According to r2SCAN meta-GGA, CeFe2Al10 [Cmcm] has a shear modulus of 80 GPa and a Young modulus of 188 GPa.